DFT results

Crystal  Space group  Functional  Unit cell volume (Z = 1) [Å³]
antiperovskite Ca3SnO  Pm-3m  SevenNet-0+D3(BJ) (machine-learned potential)  109.0